Cl<sub>6</sub>Cs<sub>2</sub>LiRh [Fm-3m] was studied in r2SCAN+rVV10, where its total spin moment equals 0.00 μB per formula unit. LiCuSn2TeSe2 [R3m] was studied in HSE06, where its total spin moment equals 0.00 μB per formula unit. AgO<sub>6</sub>TaTe [P2/c] was studied in r2SCAN, where its total spin moment equals 0.00 μB per formula unit. Within r2SCAN+rVV10, Al<sub>2</sub>As<sub>3</sub>K<sub>3</sub> [F-43m] is found to have a total spin moment of 1.00 μB per formula unit. Ba<sub>2</sub>Ge<sub>3</sub>Ir<sub>3</sub> [P6<sub>3</sub>/mcm] was studied in r2SCAN+rVV10, where its total spin moment equals 0.00 μB per formula unit. Within r2SCAN+rVV10, MgNa<sub>3</sub>P [P4/nmm] is found to have a total spin moment of 0.00 μB per formula unit. As<sub>2</sub>Fe<sub>2</sub>O<sub>7</sub> [P2<sub>1</sub>/c] was studied in HSE06 (remark: another spin order may be lower), where its total spin moment equals 8.00 μB per formula unit. Within r2SCAN, CaPt<sub>2</sub>Zn<sub>3</sub> [Cmcm] is found to have a total spin moment of 0.00 μB per formula unit. AgCuZnSiTe4 [I-4] was studied in HSE06, where its total spin moment equals 0.00 μB per formula unit. MnO<sub>4</sub>Ti<sub>2</sub> [Fd-3m] was studied in PBEsol (remark: another spin order may be lower), where its total spin moment equals 3.69 μB per formula unit. Ge<sub>3</sub>Nb<sub>4</sub> [C2/m] was studied in r2SCAN, where its total spin moment equals 0.00 μB per formula unit. CdGeNa<sub>2</sub>O<sub>4</sub> [Pmn2<sub>1</sub>] was studied in HSE06, where its total spin moment equals 0.00 μB per formula unit.